Simulation summary

tetragonal TiRhPtZn (I-4m2) by r2SCAN+SOC -> conventional cell volume 114.0 Å³, number of formula units Z 2
tetragonal Mg2HgZnTe4 (P-4m2) by PET-MAD-S 1.6 (machine-learned potential) -> volume of the conventional unit cell (8 atoms) 262.2 Å³, volume per atom 32.78 Å³